An arsenic antisite on the tellurium site in ZnInAsTe [R3m] was studied in HSE06, where its (0/1-) thermodynamic transition level above the valence band edge equals 0.04 eV and its (0/1-) thermodynamic transition level below the conduction band edge equals 0.98 eV. Within HSE06, a hydrogen interstitial in In$_{2}$MoO$_{6}$ [P4$_{2}$/mnm] (remark: further charges may be stable) is found to have a (1+/0) thermodynamic transition level above the valence band edge of 2.23 eV and a (1+/0) thermodynamic transition level below the conduction band edge of 0.09 eV. Lu$_{3}$TeSe$_{2}$H$_{3}$ [R32] was studied in PBEsol, where its V/N equals 15.9 Å³ per atom. Within rVV10, Bi2Sb2S3 [R-3m] is found to have a lattice parameter along the a axis of 4.197 angstrom, a lattice constant c of 39.22 angstrom, a mass per unit volume of 6.308 g/cm3 and a ⟨d$_{NN}$⟩ of 2.866 angstrom. Ta4Nb3W [P4/mmm] was studied in PET-MAD-S 1.6 (machine-learned potential) (remark: without LO-TO splitting), where its highest phonon wavenumber at q = 0 (without LO–TO splitting) equals 175 cm^-1. delafossite CuRhO2 [R-3m] (temperature: 600, bands: hse06, carriers: holes, doping: 19) was studied in r2SCAN's bands fitted to HSE06's (with spin-orbit coupling), where its band-gap energy of the bands employed, from HSE06 with spin-orbit coupling (SOC) equals 2.29 eV. Lu$_{3}$Pd$_{5}$ [Cmcm] was studied in r2SCAN, where its reflectance at a wavelength of 450 nm equals 47 %, its reflectance at a wavelength of 550 nm equals 48 %, its reflectance at a wavelength of 633 nm equals 52 % and its reflectance at a wavelength of 650 nm equals 53 %. Within r2SCAN, LaLuCu2O2Se2 [P4mm] is found to have a theoretical E$_{g}$ of 1.48 eV. Within r2SCAN+rVV10, Cs$_{2}$CeS$_{2}$Br$_{2}$ [I4/mmm] is found to have an electron effective mass m$_{n}$* (density of states) of 46 mₑ, an effective conduction band density of states (300 K) of 7.8e+21 cm^-3, an energy separation to the next conduction band of 0.02 eV, a m$_{h}$ of 0.71 mₑ, a density-of-states mass m$_{d}$* for holes of 1.7 mₑ and a N$_{v}$ at room temperature of 5.5e+19 cm^-3. HfS$_{2}$ (hafnium(IV) sulfide) [Fd$\bar{3}$m] was studied in r2SCAN, where its wavenumber of the highest-lying longitudinal polar phonon equals 318 cm^-1. Within r2SCAN, Sc$_{2}$Pt$_{3}$Ge$_{2}$ [Pbam] is found to have a minimum Pt–Ge interatomic distance of 2.47 angstrom and a minimum Sc–Ge interatomic distance of 2.85 angstrom. Aea2 Si2CN4(100) on P-3m1 CaMg2Bi2(0001) was studied in r2SCAN+rVV10, where its work of interfacial separation equals 1.12 J/m², its minimum distance across the interface d$_{min}$ equals 1.98 angstrom and its interface dipole equals 1.27 eV. Within r2SCAN, Mg3Co7B2 [R-3m] is found to have a plasma energy of 2.50 eV, an RMS Fermi velocity of 2.97 ×10⁵ m/s, a product of resistivity and mean free path of 24.0 ×10⁻¹⁶ Ω m², a smallest principal plasma frequency of 1.14 eV, a highest plasma frequency ω$_{p}$ in any direction of 2.96 eV and a ρλ product along the best axis of 17.2 ×10⁻¹⁶ Ω m². Within r2SCAN+rVV10, SrSn(001) [Cmcm] covered by BiTi$_{8}$O$_{7}$(010) [Cmmm] is found to have a work of interfacial separation of 0.888 J/m², a minimum distance across the interface d$_{min}$ of 2.70 angstrom and a ΔΦ (BiTi$_{8}$O$_{7}$ relative to SrSn) of -0.332 eV. Within HSE06, Li$_{2}$Cu$_{2}$NpSe$_{4}$ [C2/m] is found to have a theoretical minimum direct energy gap of 1.40 eV. TaRhNi [P6$_{3}$/mmc] was studied in TASK (remark: doubtful), where its average DOS within approximately ±0.2 eV of the Fermi level equals 0.353 states/eV per atom. BaSr$_{6}$Ca [C2/m] was studied in r2SCAN, where its single-crystal elastic constant C46 equals -2.3 GPa. the interface of β-(In$_{x}$Ga$_{1-x}$)$_{2}$O$_{3}$ (x = 0.125) with β-Al$_{0.25}$In$_{0.25}$Ga$_{1.5}$O$_{3}$, coherently strained to ($\bar{2}$01)-oriented β-Ga$_{2}$O$_{3}$ was studied in a dielectric-dependent hybrid with spin–orbit coupling, where its conduction band offset of β-Al$_{0.25}$In$_{0.25}$Ga$_{1.5}$O$_{3}$ with respect to β-In$_{0.25}$Ga$_{1.75}$O$_{3}$ equals 0.155 eV, its theoretical band gap E$_{g}$ of β-In$_{0.25}$Ga$_{1.75}$O$_{3}$ equals 4.87 eV and its theoretical band gap E$_{g}$ of β-Al$_{0.25}$In$_{0.25}$Ga$_{1.5}$O$_{3}$ equals 5.05 eV. GdP5 [P21/m] was studied in r2SCAN, where its electron effective mass m$_{n}$* (density of states) equals 0.75 mₑ, its effective conduction band density of states (300 K) equals 1.6e+19 cm^-3, its energy difference from the first conduction band to the next with the same spin equals 0.72 eV, its m$_{h}$ equals 0.80 mₑ, its density-of-states mass m$_{d}$* for holes equals 0.85 mₑ and its N$_{v}$ at room temperature equals 2e+19 cm^-3. V$_{3}$W$_{3}$Al$_{2}$ [Pmm2] was studied in r2SCAN, where its single-crystal elastic constant C44 equals 71.1 GPa, its single-crystal elastic constant C55 equals 74.9 GPa and its single-crystal elastic constant C66 equals 85.8 GPa. Holes in Sc4Se5S [C2/m] was studied in HSE06 with spin–orbit coupling, where its 900 K Seebeck coefficient when doped to 1e+18 carriers per cubic centimeter equals -75 μV K⁻¹, its 900 K Seebeck coefficient when doped to 1e+19 carriers per cubic centimeter equals 94 μV K⁻¹, its 900 K Seebeck coefficient when doped to 1e+20 carriers per cubic centimeter equals 238 μV K⁻¹ and its 900 K Seebeck coefficient when doped to 1e+21 carriers per cubic centimeter equals 97 μV K⁻¹. Within r2SCAN shifted to the HSE06 gap, Rb$_{2}$CaCd$_{2}$O$_{4}$ [C2/m] is found to have a refractive index for 589 nm light polarised at an angle of 19° to the a-axis of 1.87, an index of refraction along b at a wavelength of 589 nm of 1.88 and a n at 589 nm along the indicatrix axis 59° from the crystallographic c axis of 2.11. InP(110) [F$\bar{4}$3m] covered by PtGeSe(010) [Pca2$_{1}$], lattice match 2 was studied in r2SCAN+rVV10, where its work of interfacial separation equals 0.711 J/m², its minimum distance across the interface d$_{min}$ equals 2.34 angstrom and its interface dipole equals 0.905 eV. Within r2SCAN with HSE06 band edges, the barium vacancy in BaAg$_{2}$MgV$_{2}$O$_{8}$ [P$\bar{3}$] (in equilibrium with the phases into which the crystal would decompose) (remark: further charges may be stable) is found to have an E$_{form}$ at the VBM (q = -1) of 3.20 eV and an E$_{form}$ at the VBM (q = -2) of 4.33 eV.